First-principles data

## Tl2CuNiF6 [P4/mmm]
r2SCAN meta-GGA results
unit cell volume: 137.5 Å³
number of atoms in the cell: 10

## SmLaRh2Pt2 [Imm2]
DFT (PBEsol) results
unit cell volume: 221.0 Å³
number of formula units Z: 2

## MnAu₂Al [No. 47]
DFT (PBEsol) results
unit cell volume (Z = 1): 62.54 Å³

## W3MoN4 [Fdd2]
r2SCAN meta-GGA results
unit cell volume: 654.1 Å³
number of formula units Z: 8

## Rb₂SnSb [No. 57]
r²SCAN+rVV10 results
unit cell volume: 614.6 Å³
number of formula units Z: 4

## Ni4CuAuIn6 [Immm]
PET-OMat-S (machine-learned potential) results
unit cell volume (24 atoms): 448.4 Å³

## Pb5GeSi2 [Cm]
r2SCAN meta-GGA results
unit cell volume (Z = 2): 531.9 Å³

## Li6UO6 [R-3m]
PBEsol+U+SOC results
unit cell volume (hexagonal axes): 445.0 Å³
number of formula units Z: 3

## CsRbP₂O₅ [No. 1]
DFT (PBEsol) results
unit cell volume (9 atoms): 185.7 Å³

## CaYAu₂ [No. 38]
r2SCAN meta-GGA results
unit cell volume: 194.0 Å³
number of formula units Z: 2

## Li₂AgSb [No. 216]
r2SCAN meta-GGA results
unit cell volume (Z = 4): 289.5 Å³

## InN [No. 194]
PET-OMAD-S (machine-learned potential) results
unit cell volume: 51.89 Å³
number of atoms in the cell: 4
volume per atom: 12.97 Å³